Within r²SCAN, the (111) surface of MgIn2SnN4 (I-42m) (remark: may be polar) is found to have a γ_surf of 1.96 J m⁻².
The (001) face of orthorhombic GaBiO3 (Pcca, no. 54) was studied in r²SCAN, where its γ_surf equals 0.66 J m⁻².
The (111) face of orthorhombic Co2FeB (Pnma, no. 62) was studied in r²SCAN, where its γ_surf equals 2.69 J m⁻².
The (100) surface of Sc3Ir2Cu (Cmmm) (9.1 Å film) was studied in LDA (remark: doubtful: it includes the strain energy of another functional's geometry), where its γ_surf equals 1.91 J m⁻².
Within r²SCAN, the (001) face of tetragonal Ga2Co2Mn2SrGe2 (P4mm, no. 99) is found to have a γ_surf of 1.00 J m⁻².
Within PBEsol, the (010) face of laurionite-type SrHOI (8.4 Å film) is found to have a γ_surf of 0.45 J m⁻².
The (001) face of chalcopyrite SnMgAs2 (terminated by a half-occupied layer of As over MgSn) was studied in r²SCAN+rVV10, where its γ_surf equals 0.86 J m⁻².
The (10-10) face of hexagonal Cu2Ti (P6/mmm, no. 191) (10.9 Å film) was studied in optB86b-vdW (remark: doubtful: it includes the strain energy of another functional's geometry), where its γ_surf equals 2.29 J m⁻².
Within r²SCAN, the (001) face of orthorhombic NbTi (Cmmm, no. 65) is found to have a γ_surf of 2.00 J m⁻².
Within r²SCAN, the (21-31) face of rhombohedral Hg6Th (R-3, no. 148) is found to have a γ_surf of 0.45 J m⁻².
Within r²SCAN, the (111) face of orthorhombic Zr3CCl8 (Fmmm, no. 69) (remark: perhaps lowered by a distortion) is found to have a γ_surf of 0.01 J m⁻².
The (100) face of monoclinic Ag8Au3 (C2/m, no. 12) (13.1 Å film) was studied in AM05 (remark: doubtful: it includes the strain energy of another functional's geometry), where its γ_surf equals 1.34 J m⁻².
The (100) face of tetragonal Sr2CuTeO6 (strontium copper tellurate) (I4/m, no. 87) was studied in r²SCAN, where its γ_surf equals 1.23 J m⁻².
Within r²SCAN, the (010) face of orthorhombic Al2TiO5 (aluminium titanate) (Cmc21, no. 36) (terminated by O (out of AlO2) over Ti, O, O, Al, AlO (out of AlO2) and 2 O) is found to have a γ_surf of 1.44 J m⁻².
Within r²SCAN, the (110) face of tetragonal BeAg2SiTe4 (I-4, no. 82) is found to have a γ_surf of 0.42 J m⁻².
The (011) face of gamma-Mo4O11 (Pnma, no. 62) (terminated by a half-occupied layer of O over MoO) was studied in r²SCAN, where its γ_surf equals 0.80 J m⁻².